the PdSr$_{2}$O$_{4}$(010) surface (Pbam, No. 55) (d$_{slab}$ = 9.8 Å) was studied in HISS+SOC, where its valence band maximum below the vacuum level equals 5.47 eV. the SrZnC$_{2}$O$_{6}$(10-14) surface (R-3, No. 148) was studied in r2SCAN meta-GGA, where its valence band maximum below the vacuum level equals 6.21 eV. Within r²SCAN+rVV10, the AlPoI(010) surface (Pnma, No. 62) is found to have a valence band maximum below the vacuum level of 6.01 eV. Within r2SCAN meta-GGA, the Mg$_{2}$O$_{5}$S(100) surface (C2/m, No. 12) is found to have a valence band maximum below the vacuum level of 6.60 eV. the Ga$_{3}$N$_{2}$P(010) surface (Cmc2$_{1}$, No. 36) (d$_{slab}$ = 8.8 Å) was studied in HSE06 hybrid DFT, where its valence band maximum below the vacuum level equals 5.96 eV. Within r²SCAN+rVV10, the (130) surface of SrLaCuSe3 (Cmcm) (ending in Cu over SrSe, from the bulk band edges) is found to have a valence band maximum below the vacuum level of 4.32 eV. Within HSE06 hybrid DFT, the IrNa$_{2}$K$_{2}$O$_{4}$(001) surface (P2$_{1}$/c, No. 14) (terminated by a half layer of K over O, Na$_{2}$O, KIrO, O, O, KIrO, Na$_{2}$O, O and 2 K, from the bulk band edges) is found to have a valence band maximum below the vacuum level of 3.31 eV. Within r2SCAN meta-GGA, the Hf$_{2}$Se$_{3}$(010) surface (P2$_{1}$/m, No. 11) (d$_{slab}$ = 11.0 Å) is found to have a valence band maximum below the vacuum level of 4.34 eV. The (0001) surface of SrIr2P2 (P3221) (ending in P over SrIr, from the bulk band edges) was studied in HSE06 hybrid DFT, where its valence band maximum below the vacuum level equals 3.73 eV. Within r2SCAN meta-GGA, the ordered Mg$_{0.5}$Hg$_{0.5}$S(01-18) surface (R3m, No. 160) (terminated by MgS (out of MgHgS$_{2}$) over MgHgS$_{2}$, from the bulk band edges) is found to have a valence band maximum below the vacuum level of 6.16 eV. The (100) surface of BaMgSnAs2 (Cmc21) (9.1 Å film) was studied in N12-SX (remark: doubtful: this k-mesh is coarse for a metal), where its valence band maximum below the vacuum level equals 3.04 eV. the MgTeO$_{4}$(011) surface (P2$_{1}$/c, No. 14) was studied in r2SCAN meta-GGA, where its valence band maximum below the vacuum level equals 8.01 eV. Within r2SCAN meta-GGA, the (110) surface of Hg2ZnS3 (Cmc21) (ending in S over HgZnS, from the bulk band edges) is found to have a valence band maximum below the vacuum level of 5.80 eV. the PdAs$_{2}$O$_{6}$(11-20) surface (P-31m, No. 162) (d$_{slab}$ = 4.9 Å) was studied in r2SCAN meta-GGA, where its valence band maximum below the vacuum level equals 7.63 eV. the ordered Cd$_{0.75}$Zn$_{0.25}$Te(110) surface (I-42m, No. 121) (terminated by CdZnTe$_{2}$ over Te, from the bulk band edges) was studied in HSE06 hybrid DFT, where its valence band maximum below the vacuum level equals 5.74 eV. the ordered PbS$_{0.2}$Te$_{0.8}$(110) surface (C2/m, No. 12) (d$_{slab}$ = 8.5 Å) was studied in r2SCAN meta-GGA, where its valence band maximum below the vacuum level equals 4.79 eV.